Computed values

Calculations on the Te-Te pair (TeP–TeP) in Ga1 P1 with HSE (remark: shallow levels aren't counted) yield a most positive stable charge state of 2 e.